First-principles data

Crystal & Space group & Theory & Result \\
\hline
TiMn$_{6}$Ge$_{6}$ & P6/mmm & DFT (r2SCAN) & modulus of the manganese nuclear quadrupole coupling e²Qq/h 41.4 MHz; highest zero-field quadrupole resonance frequency of the Mn nuclei 12.1 MHz \\
MnHfBr$_{6}$ & P$\bar{3}$1c & r2SCAN+U+rVV10 & modulus of the hafnium nuclear quadrupole coupling e²Qq/h 56.1 MHz; highest zero-field quadrupole resonance frequency of the Hf nuclei 12.0 MHz; EFG tensor eigenvalue V$_{zz}$ for Br -14.2 ×10²¹ V/m²; electric field gradient asymmetry η at the bromine nucleus 0.52; modulus of the bromine nuclear quadrupole coupling e²Qq/h 106 MHz; highest zero-field quadrupole resonance frequency of the Br nuclei 55.3 MHz \\
RbNa$_{2}$AgO$_{2}$ & Pnnm & DFT (r2SCAN) & modulus of the sodium nuclear quadrupole coupling e²Qq/h 7.38 MHz; highest zero-field quadrupole resonance frequency of the Na nuclei 3.70 MHz; EFG tensor eigenvalue V$_{zz}$ for Ag -26.3 ×10²¹ V/m²; electric field gradient asymmetry η at the silver nucleus 0.02; EFG tensor eigenvalue V$_{zz}$ for O 8.49 ×10²¹ V/m²; electric field gradient asymmetry η at the oxygen nucleus 0.15 \\
SrLaAuTe$_{3}$ & Pnma & r2SCAN+rVV10 & modulus of the lanthanum nuclear quadrupole coupling e²Qq/h 9.56 MHz; highest zero-field quadrupole resonance frequency of the La nuclei 1.83 MHz \\
KBa$_{2}$PaO$_{5}$ & Immm & DFT (r2SCAN) & modulus of the barium nuclear quadrupole coupling e²Qq/h 63.0 MHz; highest zero-field quadrupole resonance frequency of the Ba nuclei 33.8 MHz; EFG tensor eigenvalue V$_{zz}$ for Pa -25.6 ×10²¹ V/m²; electric field gradient asymmetry η at the protactinium nucleus 0.88 \\
C$_{14}$H$_{13}$Cl$_{2}$NO$_{2}$S & P$\bar{1}$ & r2SCAN+rVV10 & modulus of the sulfur nuclear quadrupole coupling e²Qq/h 7.49 MHz; highest zero-field quadrupole resonance frequency of the S nuclei 3.76 MHz \\
Pt$_{7}$InB$_{2}$ & C222 & DFT (r2SCAN) & modulus of the boron nuclear quadrupole coupling e²Qq/h 0.422 MHz; highest zero-field quadrupole resonance frequency of the B nuclei 0.240 MHz \\
La2CuAl & P21/m & DFT (r2SCAN) & modulus of the aluminum nuclear quadrupole coupling e²Qq/h 5.39 MHz; highest zero-field quadrupole resonance frequency of the Al nuclei 1.56 MHz \\
Ir$_{3}$Ga$_{2}$B & Pmm2 & DFT (r2SCAN) & modulus of the boron nuclear quadrupole coupling e²Qq/h 0.366 MHz; highest zero-field quadrupole resonance frequency of the B nuclei 0.210 MHz \\
LaPd$_{2}$SbAs & P4/nmm & DFT (r2SCAN) & modulus of the antimony nuclear quadrupole coupling e²Qq/h 39.7 MHz; highest zero-field quadrupole resonance frequency of the Sb nuclei 11.9 MHz; EFG tensor eigenvalue V$_{zz}$ for As -9.36 ×10²¹ V/m²; electric field gradient asymmetry η at the arsenic nucleus 0.00; modulus of the arsenic nuclear quadrupole coupling e²Qq/h 70.4 MHz; highest zero-field quadrupole resonance frequency of the As nuclei 35.2 MHz \\
LiSrCeS$_{3}$ & Pnma & DFT (r2SCAN) & modulus of the strontium nuclear quadrupole coupling e²Qq/h 10.6 MHz; highest zero-field quadrupole resonance frequency of the Sr nuclei 1.76 MHz \\
ScMg3 & P63/mmc & DFT (r2SCAN) & modulus of the magnesium nuclear quadrupole coupling e²Qq/h 3.21 MHz; highest zero-field quadrupole resonance frequency of the Mg nuclei 0.893 MHz \\
Co$_{2}$MoGa & P4/mmm & DFT (r2SCAN) & modulus of the molybdenum nuclear quadrupole coupling e²Qq/h 2.09 MHz; highest zero-field quadrupole resonance frequency of the Mo nuclei 0.627 MHz; EFG tensor eigenvalue V$_{zz}$ for Ga -1.93 ×10²¹ V/m²; electric field gradient asymmetry η at the gallium nucleus 0.00; modulus of the gallium nuclear quadrupole coupling e²Qq/h 7.99 MHz; highest zero-field quadrupole resonance frequency of the Ga nuclei 4.00 MHz \\
BiMgGaS4 & Imma & DFT (r2SCAN) & modulus of the magnesium nuclear quadrupole coupling e²Qq/h 2.68 MHz; highest zero-field quadrupole resonance frequency of the Mg nuclei 0.789 MHz; EFG tensor eigenvalue V$_{zz}$ for Ga 2.82 ×10²¹ V/m²; electric field gradient asymmetry η at the gallium nucleus 0.76; modulus of the gallium nuclear quadrupole coupling e²Qq/h 11.6 MHz; highest zero-field quadrupole resonance frequency of the Ga nuclei 6.37 MHz \\
BaGdCo$_{2}$O$_{5}$ & P4/mmm & r2SCAN+U & modulus of the gadolinium nuclear quadrupole coupling e²Qq/h 155 MHz; highest zero-field quadrupole resonance frequency of the Gd nuclei 77.7 MHz; EFG tensor eigenvalue V$_{zz}$ for Co -6.69 ×10²¹ V/m²; electric field gradient asymmetry η at the cobalt nucleus 0.66; modulus of the cobalt nuclear quadrupole coupling e²Qq/h 67.9 MHz; highest zero-field quadrupole resonance frequency of the Co nuclei 13.9 MHz \\
Ba2ZnIn4Al3 & P-4m2 & DFT (r2SCAN) & modulus of the zinc nuclear quadrupole coupling e²Qq/h 10.6 MHz; highest zero-field quadrupole resonance frequency of the Zn nuclei 3.17 MHz \\
LaIrPdSb$_{2}$ & P4/nmm & DFT (r2SCAN) & modulus of the palladium nuclear quadrupole coupling e²Qq/h 31.0 MHz; highest zero-field quadrupole resonance frequency of the Pd nuclei 9.29 MHz \\
Sr$_{6}$In$_{2}$Ga & Fmmm & DFT (r2SCAN) & modulus of the gallium nuclear quadrupole coupling e²Qq/h 6.11 MHz; highest zero-field quadrupole resonance frequency of the Ga nuclei 3.26 MHz \\
Ba$_{2}$CaPt$_{7}$B$_{2}$ & R$\bar{3}$m & DFT (r2SCAN) & modulus of the calcium nuclear quadrupole coupling e²Qq/h 3.75 MHz; highest zero-field quadrupole resonance frequency of the Ca nuclei 0.803 MHz; electric field gradient asymmetry η at the boron nucleus 0.00 \\
ScIrGe & P4/nmm & DFT (r2SCAN) & modulus of the germanium nuclear quadrupole coupling e²Qq/h 26.2 MHz; highest zero-field quadrupole resonance frequency of the Ge nuclei 4.37 MHz \\
Y$_{8}$CuGa$_{2}$ & C2/m & DFT (r2SCAN) & modulus of the gallium nuclear quadrupole coupling e²Qq/h 12.9 MHz; highest zero-field quadrupole resonance frequency of the Ga nuclei 6.58 MHz \\
CaPtGeSi2 & I4mm & DFT (r2SCAN) & modulus of the germanium nuclear quadrupole coupling e²Qq/h 38.8 MHz; highest zero-field quadrupole resonance frequency of the Ge nuclei 6.46 MHz; EFG tensor eigenvalue V$_{zz}$ for Si 4.89 ×10²¹ V/m² \\
RbInThBr$_{6}$ & P$\bar{3}$1c & r2SCAN+rVV10 & modulus of the indium nuclear quadrupole coupling e²Qq/h 29.4 MHz; highest zero-field quadrupole resonance frequency of the In nuclei 4.90 MHz; EFG tensor eigenvalue V$_{zz}$ for Th 5.02 ×10²¹ V/m²; electric field gradient asymmetry η at the thorium nucleus 0.00; modulus of the thorium nuclear quadrupole coupling e²Qq/h 378 MHz; highest zero-field quadrupole resonance frequency of the Th nuclei 113 MHz \\
CsF$_6$LiPb & P312 & DFT (r2SCAN) & modulus of the lithium nuclear quadrupole coupling e²Qq/h 0.046 MHz; highest zero-field quadrupole resonance frequency of the Li nuclei 0.023 MHz; EFG tensor eigenvalue V$_{zz}$ for Pb 3.83 ×10²¹ V/m²; electric field gradient asymmetry η at the lead nucleus 0.00; EFG tensor eigenvalue V$_{zz}$ for F 12.7 ×10²¹ V/m²; electric field gradient asymmetry η at the fluorine nucleus 0.11 \\